Simulation summary

| Crystal | Symmetry | System | measured | Functional | Remark | Result |
|---|---|---|---|---|---|---|
| NdPO4 | P6222 | at T = 600 K | - | r2SCAN meta-GGA | - | frequency ω at which the normalized cumulative κL of 100 nm grains reaches 50% 63 1/cm; frequency ω at which the normalized cumulative κL of 100 nm grains reaches 90% 301 1/cm |
| Ta2Ni9Sn | P4/mmm | - | - | r2SCAN meta-GGA | - | magnetic moment 0.08 μB/atom |
| α-PbO2-type SnO2 | Pbcn | Ru_Sn center, 1/8 substitution | - | r2SCAN meta-GGA | - | net μ_spin per cell 2 μ_B |
| CsCl-type ZrRu | - | - | formation enthalpy = -150 kJ/mol (calorimetry) | HSE06+D3 | - | formation energy per atom -0.92 eV/atom |
| TmOI | P4/nmm | Te_I center, under the most favorable growth conditions for the defect | - | r2SCAN+rVV10 with HSE06 band edges | - | ΔEf(q = +3) with the Fermi energy at the VBM 0.13 eV; ΔEf(q = +2) with the Fermi energy at the VBM 0.11 eV; ΔEf(q = +1) with the Fermi energy at the VBM 0.35 eV; ΔEf(q = 0) with the Fermi energy at the VBM 1.29 eV; ΔEf(q = -1) with the Fermi energy at the VBM 2.64 eV |
| PbSb2O6-type CaSb2O6 | P-31m | Cl_O center, under the most favorable growth conditions for the defect | - | r2SCAN with HSE06 band edges | further charges may be stable | ΔEf(q = +1) with the Fermi energy at the VBM -1.23 eV; ΔEf(q = -1) with the Fermi energy at the VBM 7.81 eV |
| Hf2ZrTaN4 | P2/m | - | - | r2SCAN meta-GGA | - | shear modulus G 160 GPa; modulus of elasticity 406 GPa; Poisson coefficient 0.27; calculated density 12.4 g/cm3; bulk modulus (K) 291 GPa; universal anisotropy index A^U 0.79 |
| NaTaO3/BaTiO3 on SrTiO3(001) | - | - | - | a dielectric-dependent hybrid + spin-orbit coupling | - | valence band offset ΔEv (positive if lower in BaTiO3) -0.640 eV; calculated band gap Eg of NaTaO3 4.452 eV; calculated band gap Eg of BaTiO3 3.203 eV |
| Li4Ca3Si2N6 | C2/m | - | - | r2SCAN shifted to the HSE06 gap | - | static index of refraction (electronic only) 2.09; optical permittivity ε_opt 4.38; refractive index n (λ = 589 nm) 2.16; zero-frequency electronic birefringence Δn(0) 0.050; double refraction for 589 nm light 0.072; Abbe's number 24 |
| chalcopyrite AgAlS2 | - | V_Ag center | - | r2SCAN with HSE06 band edges | further charges may be stable | number of unpaired spins in charge state 0 1; number of unpaired spins in charge state -1 0.00 |
| TiVSnC | P63mc | - | - | isotropic Eliashberg theory in PBEsol | - | isotropic Migdal–Eliashberg critical temperature 0.7 K |
| C4H6Cl4Cu4N4 | P21/c | - | - | r2SCAN+rVV10 | - | incompressibility 33 GPa |
| Rb2Pd3S4 | Fmmm | - | - | r2SCAN + spin-orbit coupling | - | spin-splitting energy ΔE (VB) 0.00 meV; linear-in-k valence-band spin-splitting parameter 0.00 eV Å; spin-orbit-induced spin splitting in the conduction band 0.00 meV; spin-splitting strength α in the conduction band 0.00 eV Å |
| ZnIn2SnSb4 | I-42m | - | - | r2SCAN+rVV10 | - | Sb NQCC (absolute value) 244 MHz; position of the highest-frequency peak in the antimony NQR spectrum 69.8 MHz |
| CuAgAuZn2 | Cmcm | - | - | r2SCAN meta-GGA | - | R at λ = 450 nm 60 %; R at λ = 550 nm 67 %; R at λ = 633 nm 81 %; R at λ = 650 nm 83 % |
| Ta4AlC3 MAX phase | - | - | - | revPBE+D3 | - | formation energy per atom -0.64 eV/atom |
| In11Te16 | P-4m2 | - | - | r2SCAN+rVV10 | - | Te 5p-band center vs. EF (occupied states) -2.83 eV |
| Mg2ZrCu | P4/nmm | - | - | r2SCAN meta-GGA | - | incompressibility 60 GPa |
| BaIn2P2 | R-3m | - | - | HSE06 hybrid DFT | - | calculated E_gap 0.70 eV |
| ScZr2Sb | Cmcm | - | - | r2SCAN meta-GGA | - | calculated density 6.17 g/cm3; energy above the convex hull of competing phases 0 meV per atom; atomization energy per atom 5.12 eV/atom; density of states at the Fermi energy 0.89 per eV per atom |
| TiGeO3 | R-3 | - | - | r2SCAN+U+rVV10 | - | formation energy per atom -2.45 eV/atom |
| CoSO3·5H2O | P1 | - | - | HSE06 hybrid DFT | - | calculated minimum direct band gap 4.89 eV |
| Mo5Si3(101) (I4/mcm) on top of CdP2(010) (Pna21) | - | - | - | r2SCAN+rVV10 | - | shortest nearest-neighbour distance across the interface 2.32 Å; interface dipole Δ 0.792 eV |
| YMgPt2Al2 | P-3m1 | - | - | r2SCAN meta-GGA | - | lightness in the CIE L*a*b* color space 78; redness (a*) 3; b* value 16; metric chroma C*ab 17 |